| Formula | Symmetry | Case | Method | Surface ionization potential (IP) [eV] |
|---|---|---|---|---|
| tetragonal TiBa<sub>3</sub>S<sub>5</sub>(110) slab | I4/mcm | Ba termination above 2 S, from the bulk band edges | HSE | 4.75 |
| TlNbB2O6 | Pna21 | (100) surface | r²SCAN | 6.97 |